Q: What does DFT-LDA give for C54 TiSi2 (Fddd) (+1.5% uniaxial strain along [010], other dimensions held)?
A: The density of states within about 0.2 eV of the Fermi level is 0.357 states/eV per atom, the energy relative to the unstrained cell is 3.035 meV/atom and the uniaxial stress, positive in tension is 4.755 GPa.

Task: estimate the r²SCAN result for NiI (Fm-3m, #225).
Answer: density of states within about 0.2 eV of the Fermi level 0.783 states/eV per atom, mean Fermi velocity 5.682 10⁵ m/s, Drude plasma energy (mean over directions) 5.817 eV and resistivity times mean free path, ρλ (mean over directions) 8.474 10⁻¹⁶ Ω m²

Task: estimate the WC result for RhNiAl2 (P4/mmm, #123).
Answer: density of states within about 0.2 eV of the Fermi level 0.415 states/eV per atom and mean Fermi velocity 4.672 10⁵ m/s

Q: What does GGA-PBE give for CdGeN2 (R3m, #160) (+2% equibiaxial strain in (0001), other strain components zero)?
A: The density of states within about 0.2 eV of the Fermi level is 0.146 states/eV per atom, the energy relative to the unstrained cell is 7.795 meV/atom and the mean in-plane stress, positive in tension is 4.372 GPa.

Task: estimate the r²SCAN result for Ti2NbCN2 (I4mm) (on the lattice of Zr2NbCN2).
Answer: density of states within about 0.2 eV of the Fermi level 0.405 states/eV per atom, Drude plasma energy (mean over directions) 5.833 eV, Drude plasma energy (in the basal plane) 6.900 eV, Drude plasma energy (along c) 2.619 eV, resistivity times mean free path, ρλ (mean over directions) 9.338 10⁻¹⁶ Ω m² and resistivity times mean free path, ρλ (in the basal plane) 6.897 10⁻¹⁶ Ω m²